## WMo in Fd$\bar{3}$m
r²SCAN results
DOS(E$_{F}$) (with SOC): 0.48 per eV per atom

## RbRhNpSe$_{3}$ in P2$_{1}$/m
r2SCAN+rVV10 results
DOS(E$_{F}$) (with SOC): 0.36 per eV per atom

## MoNiIr in Imm2
r²SCAN results
DOS(E$_{F}$) (with SOC): 0.76 per eV per atom

## Ba$_{2}$PdPt$_{3}$Ge$_{4}$ in P$\bar{4}$m2
r²SCAN results
DOS(E$_{F}$) (with SOC): 0.47 per eV per atom